Computed values

crystal & space group & case & method & remark & result \\
\hline
Hf4NbRu5 & P4/mmm & - & r2SCAN & metallic, and in good metals electrons carry most of the heat & bulk over shear modulus 2.25; longitudinal sound speed 5.12 km/s; transverse sound speed 2.71 km/s; mean sound speed 3.03 km/s; Debye temperature 353 K; minimum lattice thermal conductivity 0.90 W/(m K) \\
CuC10N4H4S4Cl2 & P-1 & - & r²SCAN+rVV10 & - & energy above hull 293 meV/atom; cohesive energy 4.93 eV/atom; density 2.21 g/cm³ \\
amorphous Y90Hf10 oxide & - & - & r²SCAN+rVV10 & a learned potential made the glass & density 5.53 g/cm³ \\
NiPt3W & C2/c & - & r2SCAN & - & states at the Fermi level 0.78 per eV per atom \\
Ga16Hf6Ni7 & Fm-3m & - & r2SCAN & metallic, and in good metals electrons carry most of the heat & bulk over shear modulus 1.97; longitudinal sound speed 4.88 km/s; transverse sound speed 2.69 km/s; mean sound speed 3.00 km/s; Debye temperature 364 K; minimum lattice thermal conductivity 0.95 W/(m K) \\
TaS2–ML MoS2 interface & - & - & r²SCAN+rVV10 & - & unrelaxed work of separation 0.301 J/m²; spacing 3.308 Å; work function of the contact 6.140 eV; change of vacuum level on adding the sheet -0.191 eV \\
a-Al0.43Ge0.42Si0.1Ga0.05O1.76 & - & - & r²SCAN+rVV10 & a learned potential made the glass & electronic dielectric constant 2.78; static dielectric constant 7.46 \\
Ag2GaMg & P4/mmm & - & r2SCAN & - & electrons per atom (filled shells, Ag 4d) 9.8; band centre from the Fermi level (filled shells, Ag 4d) -5.44 eV; electrons per atom (filled shells, Ga 4s) 1.6; band centre from the Fermi level (filled shells, Ga 4s) -6.33 eV; electrons per atom (filled shells, Ga 4p) 2.9; band centre from the Fermi level (filled shells, Ga 4p) -3.15 eV \\
Ga2Ni3PtSc2 & P3m1 & - & r2SCAN & - & plasma frequency 4.49 eV; rms Fermi velocity 4.07 ×10⁵ m/s; resistivity times mean free path 11.0 ×10⁻¹⁶ Ω m²; lowest plasma frequency 3.49 eV; highest plasma frequency 4.91 eV; resistivity times mean free path along best axis 9.16 ×10⁻¹⁶ Ω m² \\
AlHf3Pd4 & P4/mmm & - & r2SCAN & - & plasma frequency 4.76 eV; rms Fermi velocity 4.82 ×10⁵ m/s; resistivity times mean free path 11.1 ×10⁻¹⁶ Ω m²; lowest plasma frequency 2.90 eV; highest plasma frequency 5.46 eV; resistivity times mean free path along best axis 8.42 ×10⁻¹⁶ Ω m² \\
BaCl6Te & C2/m & - & r²SCAN+rVV10 shifted to the HSE06 gap & - & refractive index at 589 nm (at 34° from c) 2.36; refractive index at 589 nm (along b) 2.39; refractive index at 589 nm (at 48° from a) 2.55 \\
Nb3SbV8 & P3m1 & - & r2SCAN & - & resistivity times mean free path along worst axis 37.2 ×10⁻¹⁶ Ω m² \\
hexagonal GaO3Y & P6_3cm & electrons & r²SCAN + SOC & - & highest power factor over relaxation time (300 K) 2.5 ×10¹⁰ W/(m K² s); highest power factor over relaxation time (900 K) 14 ×10¹⁰ W/(m K² s) \\
NiAl2O4 & P4122 & - & r²SCAN+U and HSE06 & - & largest shear thickness coupling k2 0.0 %; largest clamped film e31f 0.03 C/m²; largest harvesting figure 0 GPa \\
(110) ordered MgS0.5Te0.5 surface & I-42d & 10.7 Å slab & BLYP & - & surface ionization energy 5.51 eV \\
F2MnNiO2 & P2/c & - & r²SCAN+U & - & field gradient Vzz (Ni) 3.64 ×10²¹ V/m²; field gradient's asymmetry (Ni) 0.17; quadrupole coupling size (Ni) 14.3 MHz; highest NQR line (Ni) 7.16 MHz; field gradient Vzz (Mn) -3.98 ×10²¹ V/m²; field gradient's asymmetry (Mn) 0.06 \\